Simulation summary

Mg4CaSr3 (space group #123) by DFT (r2SCAN) → calculated Eg 0.00 eV
PbSr4Te5 (space group #139) by r2SCAN+rVV10 → elastic tensor component C11 68.2 GPa, elastic tensor component C12 36.1 GPa, elastic tensor component C13 10.1 GPa, elastic tensor component C33 93.0 GPa, elastic tensor component C44 14.7 GPa, elastic tensor component C66 42.4 GPa
Al2Ga2InN5 (space group #160) by hybrid DFT (HSE06) → calculated Eg 2.09 eV
MoTiS3Se (space group #8), lattice parameters set to TiZrS3Se values by hybrid DFT (HSE06) → density of electronic states g(E) within roughly 0.2 eV on either side of the Fermi level 0.135 states/eV per atom, spin polarisation of the electronic states near the Fermi level 99.24 %, maximum spin magnetic moment on a single atom 1.666 μB
Nb2NiSe2S4 (space group C2/m) by HSE06 with spin–orbit coupling → ratio of electrical conductivity to relaxation time at 300 K without doping 83 ×10¹⁸ per Ω m s, ratio of electrical conductivity to relaxation time at 600 K without doping 82 ×10¹⁸ per Ω m s, ratio of electrical conductivity to relaxation time at 900 K without doping 82 ×10¹⁸ per Ω m s
NbZrSr2O6 (space group #87) by PBEsol+DMFT → largest long-lived d-shell local moment in the paramagnetic state 0.343 μB, instantaneous d-shell moment (maximum over sites) 1.470 μB, effective mass enhancement 1.339
NbAuF6 (space group #225) by DFT (LDA) → wavenumber of the lowest-lying optical phonon at the Brillouin zone centre (negative if imaginary) -56.34 1/cm
PoS2 (space group C2/m) by r2SCAN+rVV10 shifted to the HSE06 gap → refractive index at 589 nm for light polarized at 12° to a 3.38, refractive index at 589 nm for light polarized along b 4.99, index of refraction at 589 nm for light polarized 11° from the c-axis 5.20
RhNiHfMg (space group #216) by DFT (r2SCAN) → CIELAB lightness 69, CIE a* -4, CIE 1976 b* coordinate 2, CIE 1976 a,b chroma 5
P-3m1 Sb2Te(0001) on Cmmm BiTi8O7(010) by r2SCAN+rVV10 → interface separation energy 0.948 J/m2, shortest interatomic distance across the interface 2.88 angstrom, ΔΦ (Sb2Te relative to BiTi8O7) 1.64 eV
ScAuPd4 (space group F-43m), on the lattice of ErAuPd4 by PET-OMat-S (machine-learned potential) → aggregate compressional wave velocity VP 4.119 km s⁻¹, shear sound speed (polycrystalline) 2.065 km s⁻¹, elastic-constant Debye temperature TD 265.2 K
Li3AlF6 (space group C2/c) by DFT (r2SCAN) → conduction-band effective mass at 4° from the a axis 0.69 m₀, electron mass transverse to that direction 0.70 m₀
AlAg2AsSe4 (space group #82) by DFT (r2SCAN) → NLO coefficient d_powder 46.8 pm/V, largest nonlinear optical coefficient d with fundamental and second harmonic polarised in the same direction 64.0 pm/V, Miller's delta 0.092 pm/V
Sc6MgRh5 (space group Immm) by DFT (r2SCAN) → unscreened Drude plasma frequency ħω_p 3.32 eV, smallest principal value of unscreened ħω_p 3.21 eV, lowest plasmon energy 12.35 eV, plasmonic quality factor −ε1/ε2 at 633 nm 0.29, solar energy absorption of an opaque layer 41 %, visible transmittance T_vis at a film thickness of 10 nm 44 %
ZnCeFrTe3 (space group #63) by r2SCAN+rVV10 shifted to the HSE06 gap → zero-frequency electronic refractive index 2.35, electronic contribution to the dielectric constant 5.54, refractive index at a wavelength of 589 nm 2.50, static electronic birefringence 0.128, optical birefringence at 589 nm 0.170, direct absorption onset at α = 1 μm⁻¹ 3.24 eV
RuCaO3 (space group #148) by DFT (r2SCAN) → me* (DOS) 33 m₀, CB effective density of states at 300 K 4.7e+21 cm^-3, spacing of the two lowest conduction bands in the spin channel of the CBM 0.00 eV, effective mass (holes) 5.6 m₀, hole DOS effective mass 12 m₀, effective density of states in the valence band at 300 K 1e+21 cm^-3
HgCdSeS (space group R3m), Se vacancy, in the growth that favours it most by r2SCAN+rVV10 with HSE06 band edges (remark: further charges may be stable) → formation energy in the +2 charge state with the Fermi level at the valence band maximum 0.23 eV, formation energy in the 0 charge state with the Fermi level at the valence band maximum 0.99 eV
Bi3Sr6P (space group #14) by r2SCAN+rVV10 → me* (DOS) 0.14 m₀, CB effective density of states at 300 K 1.3e+18 cm^-3, energy separation between the two lowest conduction bands 0.50 eV, effective mass (holes) 1.8 m₀, hole DOS effective mass 2.0 m₀, effective density of states in the valence band at 300 K 6.9e+19 cm^-3
BiITe on ZrSSe by r2SCAN+rVV10 → binding energy between the layers 12.74 meV/Å², separation between the two sheets 3.531 angstrom, interface dipole -0.138 eV
GaAl3N4 (space group Pmn21), Mg on Al's site, site 4b at 0.25 0.33 0.5, in the growth that favours it most by r2SCAN with HSE06 band edges (remark: further charges may be stable) → formation energy in the 0 charge state with the Fermi level at the valence band maximum 2.23 eV, formation energy in the -1 charge state with the Fermi level at the valence band maximum 3.14 eV
ZnCd2SeTe2 (space group #156), Cl on the Se site (Cl_Se) (next to 3 Cd and 1 Zn), substituted fraction x = 1/6 by r2SCAN+D3(BJ)-ATM (remark: doubtful: the moment doesn't fit the electron count, so bands are partly filled on this k-mesh) → calculated max. energy gap near EF 0.336 eV, calculated gap between the highest occupied and lowest unoccupied levels 0.000 eV
VTiInCl6 (space group #15) by r2SCAN+U+rVV10 → E above hull 23 meV/atom, density ρ 2.92 g/cm³
In5P2Sb3 (space group #119) by HISS → calculated direct gap Eg,dir 0.607 eV
Co2LiRbBr8 (space group #2) by r2SCAN+U+rVV10 shifted to the HSE06 gap → calculated excess of the optical onset over the energy gap 0.02 eV, direct absorption onset at α = 10 μm⁻¹ 2.03 eV, coefficient of direct absorption for 589 nm light 14 per μm, maximum theoretical PV efficiency for a 0.5-micrometer-thick absorber (direct absorption only) 22.8 %
NaYSTe (space group #160) by DFT-PBEsol → atomic volume 26.9 Å³/atom
HgCd4SeTe4 (space group #44) by mTASK → calculated direct gap Eg,dir 1.257 eV
Ta5As4 (space group #87) by r2SCAN+rVV10, for the best-conducting or the mean polarisation (remark: above a zero of ε1 at 0.56 eV that is too damped to count) → lowest plasmon excitation energy (polarization-averaged or polarized along the best-conducting direction) 21.30 eV
Rh2SrSb (space group #166) by DFT (r2SCAN) → resistivity–mean free path product along the worst axis 161 ×10⁻¹⁶ Ω m²
TmNa3Si2O7 (space group #173) by DFT (r2SCAN) → atomic volume 13.2 Å³/atom
V3Te (space group #223) by DFT (r2SCAN) → CIELAB lightness 84, CIE a* 1, CIE 1976 b* coordinate 0.00, CIE 1976 a,b chroma 1
MnPd12Ag3 (space group P4/mmm) by DFT (r2SCAN) → formation enthalpy -0.12 eV per atom
HfBa6O8 (space group #225) by hybrid DFT (HSE06) → calculated Eg 3.84 eV